DFT results

GaV2O4 (No. 109) by r2SCAN+U => maximum altermagnetic spin splitting 0.33 eV, mean altermagnetic spin-splitting energy ⟨ΔE⟩ 0.049 eV
Ni2O(SO4) (No. 141) by r2SCAN+U => maximum altermagnetic spin splitting 0.54 eV, mean altermagnetic spin-splitting energy ⟨ΔE⟩ 0.115 eV, E(lowest non-altermagnetic order) − E(lowest altermagnetic order) 0.6 meV per magnetic atom